{"formula": "monoclinic CsScP2Se3S4", "sg": "C2", "xc": "r²SCAN+rVV10", "P–S nearest-neighbor distance [Å]": 2.02, "P–Se nearest-neighbor distance [Å]": 2.17, "Sc–S nearest-neighbor distance [Å]": 2.58, "Cs–Se nearest-neighbor distance [Å]": 3.62}
{"formula": "monoclinic La4Ir2Cu intermetallic", "sg": "C2/m", "xc": "r²SCAN", "resistivity–mean free path product along the worst axis [×10⁻¹⁶ Ω m²]": 27.2}
{"formula": "orthorhombic lanthanum gold nitride (La4Au2N)", "sg": "Cmce", "xc": "r²SCAN", "width of the hyperbolic region [eV]": 0.00, "mean interband ε″ (800–2500 nm)": 29}
{"formula": "Ba2Pa(SH)S4", "sg": "Cmc21", "xc": "r²SCAN+rVV10", "mean atomic volume [Å3/atom]": 25.4}
{"formula": "monoclinic zirconium titanium telluride (Zr2TiTe6)", "sg": "C2/m", "xc": "r²SCAN+rVV10", "λ_dip (reflectance) [nm]": 540, "reflectance at the local minimum of the reflection spectrum [%]": 30}
{"formula": "AgPd2F6", "sg": "P42/mnm", "xc": "r²SCAN", "energy separation to the next valence band of the same spin [eV]": 0.00}
{"formula": "Pd8SiAs2", "sg": "C2/m", "xc": "r²SCAN", "DOS at EF [per eV per atom]": 0.35}
{"formula": "cubic MnIrCoSn intermetallic", "sg": "F-43m", "case": "+2% uniaxial strain along [110]", "xc": "GGA-PBEsol", "mean atomic volume [Å3/atom]": 14.3}
{"formula": "monoclinic Ag3FeBr2F6", "sg": "C2", "xc": "r²SCAN+U", "plasma energy [eV]": 0.77, "Fermi velocity vF (rms) [×10⁵ m/s]": 1.08, "ρλ [×10⁻¹⁶ Ω m²]": 106, "smallest principal plasma frequency [eV]": 0.45, "largest principal plasma frequency [eV]": 0.94, "ρ × λ (best axis) [×10⁻¹⁶ Ω m²]": 79.8}
{"formula": "monoclinic ordered Ge0.25Si0.75", "sg": "P2/m", "case": "-1.5% biaxial strain in the (010) plane", "xc": "r²SCAN", "lowest optical phonon frequency at Γ (imaginary shown as negative) [cm-1]": 80.64}
{"formula": "cubic YRh2 intermetallic", "sg": "Fd-3m", "case": "(311) facet", "xc": "the study of a molecule's splitting in DFT (r²SCAN, on a path from the gas that only a learned potential relaxed)", "remark": "on (311)", "r2SCAN H2(g) dissociative chemisorption barrier [eV]": 0}
{"formula": "tetragonal strontium molybdenum oxide (SrMoO3)", "sg": "I4/mcm", "xc": "WC", "DOS within ~0.4 eV of EF [states/eV per atom]": 0.372}
{"formula": "pyrochlore Y2Ru2O7", "xc": "r²SCAN", "remark": "may be too low, without LO-TO splitting", "highest lattice vibrational frequency [cm-1]": 714}
{"formula": "Ta2CoP", "sg": "Amm2", "xc": "GGA-PBEsol", "remark": "without LO-TO splitting", "maximum zone-center phonon frequency (no LO-TO splitting) [cm-1]": 443}
{"formula": "rhombohedral calcium cadmium zinc telluride (CaCd2Zn2Te5)", "sg": "R3m", "case": "+1.5% uniaxial strain along [0001]", "xc": "HSE06", "computed band-gap energy [eV]": 1.53}
{"formula": "rhombohedral CaPdZnAl intermetallic", "sg": "R3m", "xc": "r²SCAN", "light transmittance τv of a 10 nm layer [%]": 53, "width of the hyperbolic region [eV]": 0.00, "mean interband ε″ (800–2500 nm)": 19}
{"formula": "tetragonal ordered ScHf0.5Ti0.5Ir2", "sg": "P4/mmm", "xc": "r²SCAN", "K0 [GPa]": 194}
{"formula": "tetragonal Ga2SiTe", "sg": "I-42d", "xc": "r²SCAN", "cell length a [Å]": 5.908, "c-axis lattice parameter [Å]": 11.83, "crystallographic density Dx [g/cm^3]": 4.749, "mean nearest-neighbor separation [Å]": 2.485, "average distance d_avg from Si to the 4 nearest atoms [Å]": 2.400}
{"formula": "Na3WO3F3", "sg": "R3", "xc": "r²SCAN", "computed minimum vertical gap between the valence and conduction bands [eV]": 5.23, "computed band gap including spin-orbit coupling [eV]": 4.96}
{"formula": "arsenene/Sb2Te3 vdW heterojunction", "xc": "HSE06 with r²SCAN's spin-orbit shift", "computed band gap of the bottom layer [eV]": 0.718, "computed band gap of the top layer [eV]": 2.117}
{"formula": "triclinic BaCdP2O7", "sg": "P-1", "case": "free holes", "xc": "HSE06 with spin–orbit coupling", "remark": "The holes are so heavy that they may hop rather than move in bands, which the calculation assumes", "peak thermoelectric power factor per relaxation time at 300 K [×10¹⁰ W/(m K² s)]": 7.6, "peak thermoelectric power factor per relaxation time at 600 K [×10¹⁰ W/(m K² s)]": 9.5, "peak thermoelectric power factor per relaxation time at 900 K [×10¹⁰ W/(m K² s)]": 10}
{"formula": "trigonal CaPd3Cu8 intermetallic", "sg": "P3m1", "xc": "r²SCAN", "unscreened Drude plasma frequency ħω_p [eV]": 4.40, "minimum unscreened plasma energy over polarizations [eV]": 3.76, "−ε′/ε″ (633 nm)": 0.32, "solar absorptance of an opaque sample [%]": 35, "light transmittance τv of a 10 nm layer [%]": 24, "width of the hyperbolic region [eV]": 0.00}
{"formula": "monoclinic Sb3O(PO4)3", "sg": "P21/m", "xc": "r²SCAN shifted to the HSE06 gap", "computed onset–gap separation (E_onset − E_gap) [eV]": 0.00, "direct absorption edge (α = 10 μm⁻¹) [eV]": 4.09, "α at 589 nm (direct transitions only) [per μm]": 0.00, "ideal solar cell efficiency for a 0.5 μm thick absorber with direct absorption only [%]": 12.6}
{"formula": "tetragonal barium tin fluoride (Ba4SnF10)", "sg": "I4/m", "xc": "r²SCAN", "mean atomic volume [Å3/atom]": 19.1}
{"formula": "CaIrO3-type MgGeO3", "case": "Fe substitutional on Ge (Fe_Ge), 16.7% Fe", "xc": "r²SCAN", "net magnetic moment of the simulation cell (spin only) [μ_B]": 4, "maximum atom-resolved spin moment [μ_B]": 3.276}
{"formula": "orthorhombic osmium silicide (Os2Si)", "sg": "Pnma", "xc": "r²SCAN", "G-modulus [GPa]": 146, "modulus of elasticity [GPa]": 381}
{"formula": "c-BN(110) on CdZnTe2(100) [zincblende (110)]", "xc": "r²SCAN+rVV10 with HSE06 band edges", "valence band step from the substrate to the film [eV]": -2.30, "conduction band step from the substrate to the film [eV]": 1.97}
{"formula": "Cu2CdSiSe3S", "sg": "Cm", "xc": "GW (G0W0 from r²SCAN)", "quasiparticle weight at the valence band maximum": 0.71, "quasiparticle weight at the conduction band minimum": 0.78}
{"formula": "trigonal Pa(HPO3)2", "sg": "P-3m1", "xc": "r²SCAN+rVV10", "magnetization [T]": 0.077}
{"formula": "β-RbSmMo2O8", "case": "Sm-site vacancy (V_Sm)", "xc": "HSE06", "remark": "further charges may be stable; 4f levels left out", "transition level ε(0/+) measured from the VBM [eV]": 1.10, "transition level ε(0/+) measured down from the CBM [eV]": 4.00, "transition level ε(-/0) measured from the VBM [eV]": 2.37, "transition level ε(-/0) measured down from the CBM [eV]": 2.74, "transition level ε(3-/-) measured from the VBM [eV]": 2.49, "transition level ε(3-/-) measured down from the CBM [eV]": 2.62}
{"formula": "hexagonal Ti4AuC2Bi", "sg": "P-6m2", "xc": "r²SCAN", "mean net atomic charge of Ti from Bader analysis [e]": 1.54, "mean net atomic charge of Au from Bader analysis [e]": -1.15, "mean net atomic charge of C from Bader analysis [e]": -2.11, "mean net atomic charge of Bi from Bader analysis [e]": -0.78}
{"formula": "rhombohedral InB3P4", "sg": "R3m", "case": "at 10 GPa", "xc": "r²SCAN", "cell length a [Å]": 3.094, "c-axis lattice parameter [Å]": 38.63, "crystallographic density Dx [g/cm^3]": 4.218, "mean nearest-neighbor separation [Å]": 1.989, "mean first-shell distance at the P site [Å]": 1.908}